Computed values

α-NaAlO2
functional: r2SCAN+rVV10
electrons' distance to the next band at their edge: 3.54 eV
holes' least distance to the next band, among the states near their edge: 0.00 eV
hole mass in the lightest direction: 2.00 mₑ
hole mass in the heaviest direction: 4.07 mₑ
distance from the holes' edge to the other spin's: 0.00 eV
holes' distance to the next band at their edge: 0.20 eV